DFT results

orthorhombic Sc3In2N5 (Immm), +3% biaxial strain in the (100) plane by r2SCAN → longest distance from Sc to its first shell of neighbours 2.361 Å, strain normal to the (100) plane -1.343 %